La3ScAs4Te4 (Pm, #6) was studied in HSE06 hybrid DFT, where its unit cell volume (12 atoms) equals 321.2 Å³.
Within PET-OMAD-S (machine-learned potential), SrLaAgSTe2 (Cmcm, #63) is found to have a unit cell volume of 677.8 Å³ and a number of atoms in the cell of 24.
Ag2SnSi (Pmn2_1, #31) was studied in rev-vdW-DF2, where its unit cell volume equals 165.5 Å³ and its number of formula units Z equals 2.
Within r²SCANh, AgZn7Al7GeP8S8 (R3m) is found to have a unit cell volume (hexagonal axes, 96 atoms) of 1938 Å³.
Within HISS, B2 RhAl is found to have a unit cell volume of 25.87 Å³ and a number of atoms in the cell of 2.
Y2Zn5Al3 (Ibam) was studied in r2SCAN meta-GGA, where its unit cell volume (40 atoms) equals 726.4 Å³ and its volume per atom equals 18.16 Å³.
Within PET-OMat-S (machine-learned potential), Cs2RbIrF6 (I4/m, #87) is found to have a unit cell volume (20 atoms) of 421.3 Å³.
Mg3BeTe4 (P-43m, #215) was studied in r²SCAN+rVV10, where its unit cell volume equals 243.3 Å³, its number of formula units Z equals 1 and its volume per atom equals 30.42 Å³.